TiNiRhGe (I-4m2)
functional: r2SCAN
magnetic moment: 1.0 μB per formula unit

CrSi11O25 (C2)
functional: r2SCAN
magnetic moment: 0.00 μB per formula unit

FeNi2TeO6 (R3)
functional: PBE+U
remark: another spin order may be lower
magnetic moment: 4.15 μB per formula unit

Pt2TeCl2 (Ibam)
functional: PBE
magnetic moment: 0.00 μB per formula unit